Computed values

| Crystal | Space group | Theory | Result |
|---|---|---|---|
| orthorhombic HfP2S7 | Fddd | r2SCAN+rVV10 | spin-orbit-corrected cohesive energy E_coh 4.20 eV atom⁻¹ |
| orthorhombic La2HfZrPt2 | Ibam | r2SCAN | DOS at the Fermi level 0.78 per eV per atom |
| K10Se4S | I4/m | r2SCAN+rVV10 | Vzz(Se) 0.28 ×10²¹ V/m²; EFG asymmetry parameter η at the Se site 0.96; Vzz(S) 0.009 ×10²¹ V/m²; EFG asymmetry parameter η at the S site 0.00; absolute value of eQV_zz/h at the sulfur nucleus 0.015 MHz; highest ν_NQR(S) 0.008 MHz |
| LiCuAl2SeTe3 | P1 | r2SCAN | effective mass of electrons 0.23 m_e |
| orthorhombic ZrTiS4 | Imma | PET-OMAD-S (machine-learned potential) | atomic volume 20.5 Å³ per atom |
| orthorhombic Ca3Pt4Zn4 | Immm | r2SCAN | ε1 at 633 nm -5.7; imaginary part of the dielectric function at 633 nm 17 |
| rhombohedral SrCuAu4In2 | R-3m | r2SCAN | absolute value of eQV_zz/h at the copper nucleus 6.47 MHz; highest ν_NQR(Cu) 3.23 MHz; Vzz(In) 4.71 ×10²¹ V/m²; EFG asymmetry parameter η at the In site 0.00; absolute value of eQV_zz/h at the indium nucleus 88.0 MHz; highest ν_NQR(In) 14.7 MHz |
| tetragonal IrPdAl2 | P4/mmm | r2SCAN | CIE L* 76; a* (CIELAB colour) -1; colour coordinate b* 15; chroma (C*ab) 15 |
| TiVNi6 | P-6m2 | r2SCAN | mean-field transition temperature TMF 136 K; Curie–Weiss temperature 136 K; magnon bandwidth W 108 meV |
| monoclinic NiSiO4 | C2/m | r2SCAN+U | density 3.39 g/cm^3; energy above the lowest-energy combination of other phases 14 meV per atom |
| monoclinic Cd2Hg3S2Se3 | Cm | r2SCAN | smallest first-neighbour distance of sulfur 2.550 angstrom; maximum first-shell S–neighbour separation r_max 2.592 angstrom |
| monoclinic Na2RhH2F8 | C2/m | r2SCAN | mh at 7° to [001] 8.4 m_e; hole mass along the b-axis 22 m_e; hole effective mass at 7° from the a* axis 31 m_e |